With r2SCAN-L, we obtain for CrPd3Au [C2/c] (spins ferromagnetic) a near-Fermi-level density of states (DOS, window half-width ≈ 0.2 eV) of 1.051 states/eV per atom, a spin polarization near EF of 56.44 % and a largest on-site spin moment of 3.348 Bohr magnetons.
With r2SCAN meta-GGA, we obtain for Ca2Ir2B [Immm] an ωp of 3.58 eV, an rms Fermi velocity ⟨v_F²⟩^(1/2) of 5.82 ×10⁵ m/s, a bulk resistivity × electron mean free path of 23.3 ×10⁻¹⁶ Ω m², a min. plasma freq. of 2.35 eV, an ωp,max of 5.20 eV and a ρ0λ along the best axis of 11.8 ×10⁻¹⁶ Ω m².
With HSE06 hybrid DFT, we obtain for the (110) Sr3B2S6 surface [C2/c] (Sr termination above S, from the bulk band edges) a CBM depth below vacuum of 1.67 eV.
Calculations on CuPdSe4 [P2/c] with r2SCAN meta-GGA yield an interband ε2 at 3 eV of 13 and an interband ε2 at 5 eV of 4.8.
Calculations on HfAlNbN3 [P3m1] with PBEsol+DMFT yield a largest long-lived d-shell local moment in the paramagnetic state of 0.114 Bohr magnetons, a max. instantaneous d moment of 1.609 Bohr magnetons and a quasi-particle mass in units of the bare band mass of 1.095.
With r2SCAN with HSE06 band edges, we obtain for the point defect N_Bi in Hf3Ni4Bi4 [I-42m] (site 4c at 0 0.5 0, in the growth that favours it most) (remark: further charges may be stable) a defect formation energy at mid-gap of 5.52 eV.
With r2SCAN+rVV10, we obtain for Ba3Au [Cmcm] a μ_Au of -0.03 Bohr magnetons.
Calculations on Ti3V4Mo2 [C2/m] with r2SCAN meta-GGA yield a Ti 3d projected DOS at the Fermi level (states/eV per Ti atom) of 0.95, a V 3d projected DOS at the Fermi level (states/eV per V atom) of 1.06 and a Mo 4d projected DOS at the Fermi level (states/eV per Mo atom) of 0.60.
Calculations on Sc3Ru4Sb [R-3m] with r2SCAN meta-GGA yield a formation energy of -0.60 eV/atom.
Calculations on RbLiZnF6 [P312] (+0.75% uniaxial strain along [0001]) with DFT (PBEsol) yield a computed energy gap of 0.00 eV.
Calculations on the neutral point defect V_S (site 3 of 6) in HfZr3S6Se2 [P1] (24-atom cell) with r2SCAN+D3(BJ) (remark: doubtful: the moment doesn't fit the electron count, so bands are partly filled on this k-mesh) yield a cell spin magnetic moment of 1.727 Bohr magnetons and a largest on-site spin moment of 0.274 Bohr magnetons.
Calculations on Ti4CoAu8Al3 [P4/mmm] (at 8 GPa) with HSEsol yield a computed energy gap of 0.00 eV.
With r2SCAN meta-GGA, we obtain for the (110) Yb2MgSi2 surface [P4/mbm] (a half layer of Mg termination above Yb) an atom-projected moment m of the Yb atoms closest to the surface of 0.13 Bohr magnetons.
Calculations on RbLaPuBr6 [P-31c] with r2SCAN+rVV10 yield a valence-band separation Ev1 − Ev2 within the VBM spin channel of 0.00 eV.
Calculations on CsFe2AuBr8 [C2/m] with r2SCAN+U+rVV10 yield a b-axis electron effective mass of 8.0 m0, a me* (8° from [10−1]) of 16 m0 and a me* (11° from [101]) of 22 m0.
With WC, we obtain for CuMoO4 [P4/nbm] (remark: doubtful: it includes the strain energy of another functional's geometry) a formation energy of -1.29 eV/atom. When CuMoO4 (P-1) is measured, the formation enthalpy is -225 kcal/mol (298 K).